According to r²SCAN0, α-Zn3V2O8 has a static dielectric constant ε_0 of 12.7.
According to r²SCAN+U, with HSE06's ε∞, Mg3FeO4 (C2/m) has a static dielectric constant ε_0 of 11.3.
At the r2SCAN meta-GGA level, Ba2BiO4 (barium bismuth oxide) (C2, no. 5) shows a static dielectric constant ε_0 of 26.7.
At the r²SCAN and r²SCAN+rVV10 level, intermetallic BaMg2Bi2 (P-3m1, no. 164) shows a static dielectric constant ε_0 of 16.0.
According to r2SCAN meta-GGA, K4Hf5O12 (potassium hafnium oxide) (P-3m1, no. 164) has a static dielectric constant ε_0 of 15.0.
According to GGA-PBEsol, Sr2ZrTiO6 (strontium zirconium titanium oxide) (C2/m, no. 12) (+0.8% biaxial strain in the (001) plane) has a static dielectric constant ε_0 of 96.6.
At the GGA-PBEsol level, Sr2ScTaO6 (strontium scandium tantalum oxide) (R-3, no. 148) shows a static dielectric constant ε_0 of 48.9.
At the HSE06 hybrid DFT level, In5Ta5O4(CN2)F20 (Cm, no. 8) shows a static dielectric constant ε_0 of 26.8.
According to r2SCAN meta-GGA, K2Pd(CN)4 (P21/c) has a static dielectric constant ε_0 of 4.5.
According to DFT-LDA, Li2LaAlO4 (lithium lanthanum aluminum oxide) (I-42m, no. 121) has a static dielectric constant ε_0 of 13.3.
At the r2SCAN meta-GGA level, BaTe4O9 (C2/c, no. 15) shows a static dielectric constant ε_0 of 18.0. Experimentally, BaTe4O9 (phase not stated) has a static permittivity of 17.5 (ceramic, microwave frequency (GHz)).
According to r²SCAN+U and HSE06, Ni4Ta2O9 (nickel tantalum oxide) (P-3c1, no. 165) has a static dielectric constant ε_0 of 13.3.